Simulation summary

crystal & symmetry & functional & computed absorption onset relative to the band gap [eV] & photon energy at which the direct absorption coefficient reaches 10 μm⁻¹ [eV] & α_dir(589 nm) [per μm] & η_max of an ideal 0.5 μm thick solar cell (direct transitions only) [%] \\
\hline
yttrium diselenide (YSe₂) & Immm & r2SCAN+rVV10 shifted to the HSE06 gap & 0.77 & 3.35 & 1.9 & 12.9 \\
Sr₄PCl₅ & Immm & r2SCAN+rVV10 shifted to the HSE06 gap & 0.02 & 3.72 & 0.00 & 8.5 \\